Computed values

r²SCAN gives Fe13Ga3 in Pm-3m (remark: not an altermagnet) a spin polarisation of a current along its best direction of 0.00 %, a largest altermagnetic splitting of 0.00 eV and a mean altermagnetic splitting of 0.000 eV.